Within r2SCAN, InRh<sub>3</sub>H (Pm-3m) is found to have a formation enthalpy of -0.23 eV atom⁻¹.